Computed values

r2SCAN meta-GGA gives wurtzite InSb a volume of the unit cell of 140.8 Å³, a number of formula units Z of 2 and a volume per atom of 35.21 Å³. SevenNet-0 (machine-learned potential) predicts that Ba2SnRuO6 (P4/mmm) has a volume of the unit cell (Z = 1) of 141.5 Å³ and a volume per atom of 14.15 Å³.